When C15 TaCo2 (Fd-3m) is calculated with DFT (PBEsol), the unit-cell volume (24 atoms) is 292.6 Å³.
We ran DFT (PBE) on Nb₄Ni₂B (Fd3̄m) and found that its unit-cell volume (Z = 16) is 1656 Å³.